Computed values

With MACE-MPA-0 (machine-learned potential), we obtain for ZrW2HfSi4 (Pm, monoclinic) a volume of the conventional unit cell of 126.1 Å³ and a number of atoms in the cell of 8. Calculations on NiCo (Pm-3m, cubic) with MEAM (force field) yield a volume of the conventional unit cell (Z = 1) of 22.09 Å³.